Calculated properties

Q: What does r2SCAN+rVV10 give for a-Si0.91Zr0.09O2 (remark: a learned potential made the glass; the cells have voids)?
A: The vibrational entropy at room temperature is 1.73 k_B per atom and the ZPE is 102 meV per atom.

Q: What does r2SCAN give for Ca3BN3 (space group P4/mmm, No. 123)?
A: The vibrational entropy S_vib at T = 50 K is 4.9 J/(mol K), the vibrational entropy S_vib at T = 100 K is 28.0 J/(mol K), the vibrational entropy S_vib at T = 200 K is 86.1 J/(mol K), the vibrational entropy S_vib at T = 298 K is 135.1 J/(mol K), the vibrational entropy S_vib at T = 600 K is 237.3 J/(mol K) and the vibrational entropy S_vib at T = 1000 K is 320.6 J/(mol K).

Task: estimate the harmonic phonons (r2SCAN, with PBEsol's Born charges) result for MgGd2O4 (space group Pnma, No. 62).
Answer: ratio of the frequencies just above and just below the lowest phonon gap in r2SCAN (1 for a gapless spectrum) 1.02, zero-point energy (r2SCAN) 56.4 meV per atom, r²SCAN-calculated S_vib at 298 K 155.4 J/(mol K) and Cv (r2SCAN, harmonic, T = 298 K) 142.8 J/(mol K)

Task: estimate the r2SCAN result for amorphous Mo54B30Ti10W6 (remark: a learned potential made the glass).
Answer: vibrational entropy at room temperature 2.97 k_B per atom and ZPE 53.2 meV per atom

Q: What does PET-OMat, by thermodynamic integration give for Zr2Co3Si5 (space group Ibam)?
A: The melting point predicted by a universal machine-learning interatomic potential is 1669 K, the latent heat of fusion (universal MLIP) is 285 kJ/mol and the ΔV_fus/V from a universal MLIP is 5.8 %.

Experimentally, Pd (Fm-3m) has a Sommerfeld coefficient of 9.42 mJ/(mol K²) (low-temperature calorimetry).
Task: estimate the PBEsol+DMFT result for hcp Pd (space group P63/mmc).
Answer: coefficient of the T-linear term in the electronic heat capacity 7.777 mJ/(mol K²)

Task: estimate the r2SCAN result for cementite-type triiron boride (Fe3B).
Answer: Cv(50 K) 9.2 J/(mol K), Cv(100 K) 36.4 J/(mol K), Cv(200 K) 68.8 J/(mol K), Cv(298 K) 82.4 J/(mol K), Cv(600 K) 94.8 J/(mol K) and Cv(1000 K) 98.0 J/(mol K)

Q: What does PBEsol+DMFT give for VScN2 (space group R-3m, No. 166)?
A: The coefficient of the T-linear term in the electronic heat capacity is 7.256 mJ/(mol K²).